AlAs₃In₃N (Cm) / r²SCAN+D3(BJ)-ATM / unit-cell volume (16 atoms): 368.1 Å³
LaFe₄P₁₂ (lanthanum iron phosphide) (Im3̄) / r2SCAN meta-GGA / unit-cell volume: 475.3 Å³ / number of atoms in the cell: 34 / volume per atom: 13.98 Å³
La-Np-Sn compound LaNpSn₆ (P4/mmm) / r2SCAN meta-GGA / unit-cell volume (Z = 1): 214.0 Å³
Y₃MnO₆ (yttrium manganese oxide) (C2/m) / r²SCAN+U / unit-cell volume (80 atoms): 1072 Å³
Ag₃Cu₃P₂S₈ (P1) / HSE06 hybrid DFT / unit-cell volume: 313.9 Å³ / number of atoms in the cell: 16
koechlinite (Bi₂MoO₆) / r2SCAN meta-GGA / unit-cell volume: 501.8 Å³ / number of atoms in the cell: 36 / volume per atom: 13.94 Å³
Cs2MnBr4F2 (C2/m) / r²SCAN+U / unit-cell volume: 577.3 Å³ / number of atoms in the cell: 18 / volume per atom: 32.07 Å³
O₅SeTi₃ (P31m) / LDA+U / unit-cell volume (Z = 1): 131.8 Å³ / volume per atom: 14.64 Å³
K₃Bi₂V₃O₁₂ (potassium bismuth vanadium oxide) (C2/c) / r2SCAN meta-GGA / unit-cell volume: 1264 Å³ / number of formula units Z: 4 / volume per atom: 15.80 Å³
RbPdF6 (R-3m) / r2SCAN meta-GGA / unit-cell volume (hexagonal axes, Z = 3): 379.4 Å³ / volume per atom: 15.81 Å³
BaLaTi₂N₄ (barium lanthanum titanium nitride) (P4/nmm) / r2SCAN meta-GGA / unit-cell volume: 242.4 Å³ / number of atoms in the cell: 16
Rb₅AlO₄ (rubidium aluminum oxide) (Pnma) / r2SCAN meta-GGA / unit-cell volume (Z = 4): 881.2 Å³
GePS₃ (Pc) / rVV10 / unit-cell volume (20 atoms): 459.0 Å³
ScBiS2 (P1) / rev-vdW-DF2 / unit-cell volume (8 atoms): 202.6 Å³
CsLaS₂ (cesium lanthanum sulfide) (R3̄m) / PET-OMAD-S (machine-learned potential) / unit-cell volume (hexagonal axes): 377.1 Å³ / number of formula units Z: 3
FLaO₂Pb (P2₁/m) / SevenNet-0 (machine-learned potential) / unit-cell volume: 203.4 Å³ / number of formula units Z: 2
Ti-Mn-Fe-Al compound TiMnFeAl (F4̄3m) / DFT (PBEsol) / unit-cell volume (Z = 4): 196.7 Å³ / volume per atom: 12.29 Å³
La-Ni compound LaNi (Cmcm) / DFT (PBE) / unit-cell volume: 184.5 Å³ / number of atoms in the cell: 8
NiAs-type scandium monotelluride (P6₃/mmc) / DFT (PBEsol) / unit-cell volume: 98.16 Å³ / number of formula units Z: 2
C₃Mg₂N₆Zn (C2/m) / PET-MAD-S 1.6 (machine-learned potential) / unit-cell volume (Z = 2): 258.4 Å³ / volume per atom: 10.77 Å³
Mn-Rh-Zn compound MnRh₃Zn₄ (P4/mmm) / r2SCAN meta-GGA / unit-cell volume: 108.4 Å³ / number of atoms in the cell: 8
MoO₆SiSr (Pc) / r2SCAN meta-GGA / unit-cell volume (Z = 8): 1077 Å³
Sm-Th-Mg compound SmThMg₂ (Fm3̄m) / r2SCAN meta-GGA / unit-cell volume: 453.8 Å³ / number of atoms in the cell: 16
Mg2SSe (R3m) / vdW-DF-cx / unit-cell volume (hexagonal axes): 302.3 Å³ / number of formula units Z: 3